Simulation summary

With r2SCAN+U, we obtain for YCuO3 (yttrium copper oxide) (Pbcm, No. 57) a magnetic moment of 0.00 μB/formula unit.

With r2SCAN+rVV10, we obtain for CaHg4F10 (R-3m) a magnetic moment of 0.00 μB/formula unit.

With r2SCAN+D3(BJ)-ATM, we obtain for VZn3 (P63/mmc) (remark: another spin order may be lower) a magnetic moment of 1.18 μB/formula unit.

Calculations on NaErS2 (sodium erbium sulfide) (R-3m, No. 166) with rev-vdW-DF2 (remark: 4f moments left out) yield a magnetic moment of 0.00 μB/formula unit.